compound & symmetry & method & result \\
\hline
chalcopyrite BeGeP₂ & - & r2SCAN+rVV10 & unit cell volume 278.1 Å³; number of formula units Z 4; volume per atom 17.38 Å³ \\
Y3RuZn2 & P4/mmm & r²SCAN & unit cell volume 129.7 Å³; number of formula units Z 1; volume per atom 21.62 Å³ \\
ZnCdMg₂Te₄ & Pmm2 & r2SCAN+D3(BJ)-ATM & unit cell volume 258.4 Å³; number of formula units Z 1 \\
InKSbH & R3m & GGA-PBEsol & unit cell volume (hexagonal axes) 336.7 Å³; number of formula units Z 3 \\